Computed values

1. NbW5Mo2 (P42/mmc): PET-OMat-S (machine-learned potential) cell volume (Z = 2) 260.8 Å³
2. Pb2Hg3SeTe4 (I4mm): MACE-MPA-0 (machine-learned potential) cell volume 638.1 Å³, number of atoms in the cell 20
3. Ga2Se3 (P61): DFT-PBEsol cell volume (Z = 6) 739.1 Å³
4. CoCuGeSi (Pmn21): SevenNet-0 (machine-learned potential) cell volume (8 atoms) 106.1 Å³
5. AuCu2Hg (I-4m2): WC cell volume (Z = 2) 120.8 Å³, volume per atom 15.10 Å³
6. Cs2GeSe3 (C2/m): DFT (r2SCAN) cell volume (24 atoms) 930.2 Å³, volume per atom 38.76 Å³
7. MgZn2O3 (P-3m1): rigid-ion Morse (force field) cell volume (6 atoms) 55.25 Å³, volume per atom 9.208 Å³
8. Sc5VRu6 (Cmmm): DFT (r2SCAN) cell volume 377.3 Å³, number of formula units Z 2
9. GeSi7 (I-42m): DFT-PBEsol cell volume 325.1 Å³, number of formula units Z 2
10. Ba3IrMn2O9 (R-3m): PBE+U cell volume (hexagonal axes) 637.2 Å³, number of atoms in the cell 45
11. Sn5CdTe3Se3 (P1): PET-MAD-S 1.6 (machine-learned potential) cell volume (Z = 1) 365.4 Å³
12. K3MoI6 (Fm-3m): DFT-PBE cell volume 1857 Å³, number of formula units Z 4